Ni6O5(OH)2 (R-3m, No. 166) | r2SCAN+U+rVV10 | energy of formation: -1.20 eV/atom
Sr2HgBr6 (P2_1/c, No. 14) | r2SCAN+rVV10 | energy of formation: -1.78 eV/atom
ZrNbSiC (P-6m2, No. 187) | hybrid DFT (HSE06) | energy of formation: -0.78 eV/atom
Ga4N2AsSb (Pmm2) | hybrid DFT (HSE06) | energy of formation: 0.00 eV/atom
ScMg2Zn3 (P-3m1) | DFT (r2SCAN) | energy of formation: -0.24 eV/atom
Ta3MoCo2 (Fmm2, No. 42) | DFT (r2SCAN) | energy of formation: -0.12 eV/atom
orthorhombic dicobalt silicide | r2SCAN+rVV10 | energy of formation: -0.33 eV/atom; vs expt.: formation enthalpy = -115 kJ/mol (298 K)
Cd3Zn2Se3Te2 (Cm, No. 8) | PET-OMat-S (machine-learned potential) | energy of formation: -0.56 eV/atom
TbNiZn (P-62m) | DFT (r2SCAN) | energy of formation: -0.45 eV/atom
Mg2GaBiO6 (R3, No. 146) | hybrid DFT (HSE06) | energy of formation: -1.85 eV/atom
CrAl7 (Fm-3m, No. 225) | DFT (r2SCAN) | energy of formation: -0.06 eV/atom; vs expt.: CrAl7 (θ, C2/m): formation enthalpy = -107 kJ/mol
Li2BaSiSTeSe2 (Cm, No. 8) | DFT-PBEsol | energy of formation: -1.18 eV/atom
GaSnTaO6 (P42nm) | hybrid DFT (HSE06) | energy of formation: -2.22 eV/atom
ThOSe (thorium oxyselenide) (P4/nmm, No. 129) | DFT (r2SCAN) | energy of formation: -3.23 eV/atom
MgVZn6 (P4/mmm) | DFT (r2SCAN) | energy of formation: -0.05 eV/atom
LiYS2 (R-3m) | DFT (r2SCAN) | energy of formation: -2.12 eV/atom